rutile GeO$_2$, Cr diffusing interstitially, q = +3, unpaired electrons: 3 | HSE06 hybrid DFT | energy barrier for migration along [1 0 0]: 1.74 eV
InP, La diffusing interstitially, q = +3 | HSE06 hybrid DFT | ΔE$_m$ for 3D migration: 0.98 eV
CsCl-type CsBr, vacancy-mediated Br self-diffusion, q = +1 | HSE06 hybrid DFT (remark: not checked against measurements) | migration barrier for a nearest-neighbor hop of 4.33 Å: 0.29 eV
zircon-type HfSiO$_4$, Ni diffusing interstitially, q = +2, unpaired electrons: 2 | CCSD(T) embedded in RPA+ (remark: this method missed its lab check) | migration energy barrier in the [0 0 1] direction: 0.81 eV
TaFeGe (space group Pnma, orthorhombic), vacancy-mediated Fe self-diffusion, path: the easiest | r2SCAN on a learned potential's paths | activation barrier for hopping: 2.00 eV
W, migration of the Ta$_{W}$–V$_{W}$ pair | r2SCAN meta-GGA | ΔE$_m$ for 3D migration: 1.90 eV | max. E$_{TS}$ over solute jumps: 1.61 eV | activation energy for diffusion: 5.58 eV | energy of vacancy formation: 3.67 eV | E$_{bind}$ of the vacancy-impurity complex (attractive if > 0): -0.01 eV [measured: W (phase not stated): activation energy of diffusion 139.9 kcal/mol (polycrystal, for Ta, 1578 to 2648 K, radiotracer)]
Sc3AsS2 (space group P-3m1), S migration by the vacancy mechanism, path: the easiest | r2SCAN on a learned potential's paths | activation barrier for hopping: 2.70 eV
ordered ferroelectric HfZrO$_4$, Ar diffusing interstitially, q = 0 | r2SCAN meta-GGA (remark: r2SCAN's barrier changed by -0.35 eV from the smaller supercell to the larger, so it may not be converged in the cell's size) | energy barrier for migration along [0 0 1]: 1.50 eV | upper limit of the migration energy within the (0 1 0) plane: 2.23 eV | three-dimensional diffusion barrier (upper limit): 2.81 eV
rhombohedral YOF, Zr diffusing interstitially, q = +2, unpaired electrons: 2 | r2SCAN meta-GGA (remark: In r2SCAN the search met a form with two or more host atoms on other elements' sites, 4.4 eV under the path's top; If the spin changes on the way, to 0 unpaired electrons, the barrier in r2SCAN could be as low as 4.44 eV; If the spin changes on the way, to 0 unpaired electrons, the barrier in HSE06 could be as low as 4.43 eV) | (0 0 1) in-plane migration barrier: 4.62 eV | three-dimensional diffusion barrier (upper limit): 5.07 eV
Al2O3 (space group R-3c), Sb migration by the interstitial mechanism, corundum, charge -1 | HSE06 hybrid DFT (remark: In r2SCAN a form with the displaced host atom further from the guest, or the host further rearranged, lies up to 0.2 eV below the lowest compact form) | ΔE$_m$ for 3D migration: 1.03 eV
In$_2$S$_3$ (space group R$\bar{3}$c, rhombohedral), In diffusing interstitially, ion charge: 3, path: the easiest | r2SCAN on a learned potential's paths | activation barrier for hopping: 1.26 eV
ZnTe, Cl diffusing interstitially, q = -1 | RPA+ on HSE06's orbitals (remark: this method missed its lab check) | ΔE$_m$ for three-dimensional migration: 1.06 eV